BiCoO(PO4) in No. 14 was studied in r2SCAN+U, where its magnetic moment per atom equals 0.00 μB/atom.

Within DFT-r2SCAN, NaCa3CoO6 in No. 167 is found to have a magnetic moment per atom of 0.18 μB/atom.

Within DFT-r2SCAN, La2Y5Ac4ScO18 in No. 14 is found to have a magnetic moment per atom of 0.00 μB/atom.

Within BLYP, D022 vanadium trialuminide in No. 139 is found to have a magnetic moment per atom of 0.00 μB/atom.

HfCoRuSn in No. 216 was studied in DFT-r2SCAN, where its magnetic moment per atom equals 0.00 μB/atom.

Within r2SCAN+U, MnCr3O8 in No. 36 is found to have a magnetic moment per atom of 0.75 μB/atom.

Cs2AgAlF6 in R-3m was studied in DFT-r2SCAN, where its magnetic moment per atom equals 0.00 μB/atom.

Within LAK, Zn3Al2Si3P8 in I-43m is found to have a magnetic moment per atom of 0.00 μB/atom.

Within rev-vdW-DF2, Ge5Te6 in No. 166 is found to have a magnetic moment per atom of 0.00 μB/atom.

ZrTi2Al5 in No. 139 was studied in DFT-r2SCAN, where its magnetic moment per atom equals 0.00 μB/atom.

Within DFT-PBEsol, CrFe3Te4 in No. 215 is found to have a magnetic moment per atom of 0.93 μB/atom.

PbGeAs2 in No. 122 was studied in r2SCAN+rVV10, where its magnetic moment per atom equals 0.00 μB/atom.

Ti4Co2Ni3 in No. 12 was studied in DFT-r2SCAN, where its magnetic moment per atom equals 0.02 μB/atom.

NbRh2Pt6 in C2/m was studied in DFT-r2SCAN, where its magnetic moment per atom equals 0.11 μB/atom.

Within DFT-r2SCAN, Th2Mn3Co in No. 194 is found to have a magnetic moment per atom of 0.00 μB/atom.

Within r2SCAN+U, MnSnF6 in No. 149 is found to have a magnetic moment per atom of 0.00 μB/atom.

Within DFT-r2SCAN, W17O47 in No. 10 (remark: the magnetic order is undecided) is found to have a magnetic moment per atom of 0.00 μB/atom.

ScNi5 in P6/mmm was studied in DFT (LDA), where its magnetic moment per atom equals 0.24 μB/atom.

Ti2Fe2RhIrAl2 in No. 115 was studied in DFT-r2SCAN, where its magnetic moment per atom equals 0.00 μB/atom.

Within DFT-r2SCAN, HfTiMoC3 in No. 166 is found to have a magnetic moment per atom of 0.00 μB/atom.

MnV(PO4)2 in No. 11 was studied in r2SCAN+U, where its magnetic moment per atom equals 0.50 μB/atom.

Within DFT-r2SCAN, UMn2Si2 in No. 139 is found to have a magnetic moment per atom of 0.00 μB/atom.

Within DFT-r2SCAN, RhCo6Pd in No. 38 is found to have a magnetic moment per atom of 1.56 μB/atom.

The (010) surface of Ni5Ge in Cmmm (5.2 Å film) was studied in DFT-r2SCAN, where its magnetic moment per atom equals 0.32 μB/atom.